Computed values

* orthorhombic Cd$_2$ZnS$_3$ in Imm2, #44: r2SCAN modulus of rigidity (G) 21.7 GPa, Young's modulus E 58.6 GPa, Poisson's ratio 0.35, ρ 4.59 g/cm3, bulk modulus of elasticity 65.5 GPa, elastic anisotropy index Aᵁ 1.2
* rhombohedral YScS$_2$ in R$\bar{3}$m, #166: r2SCAN modulus of rigidity (G) 52.7 GPa, Young's modulus E 135 GPa, Poisson's ratio 0.28, ρ 4.24 g/cm3, bulk modulus of elasticity 102 GPa, elastic anisotropy index Aᵁ 2.0
* tetragonal Sr$_3$CdO in P4/mmm, #123: r²SCAN+rVV10 modulus of rigidity (G) 23 GPa, Young's modulus E 57 GPa
* monoclinic Ba$_8$Se$_3$S$_4$ in C2/m, #12: r²SCAN+rVV10 modulus of rigidity (G) 21.9 GPa, Young's modulus E 55.1 GPa, Poisson's ratio 0.26, ρ 4.49 g/cm3, bulk modulus of elasticity 37.9 GPa, elastic anisotropy index Aᵁ 1.1